Calculated properties

| Crystal | Symmetry | Functional | Absorption cross section per particle volume (C_abs/V) for a small sphere immersed in water, 400 to 700 nm [μm²/μm³] | Absorption cross section per particle volume (C_abs/V) for a small sphere immersed in water, 700 to 1350 nm [μm²/μm³] |
|---|---|---|---|---|
| CaY3Au2 | Pmc21 | r2SCAN | 23 | 7.5 |
| MgCu3Zn3 | P63/m | r2SCAN | 18 | 1.7 |
| SmPdAs | P63mc | r2SCAN | 15 | 1.6 |
| FeIrAl2 | P4/mmm | r2SCAN | 16 | 4.3 |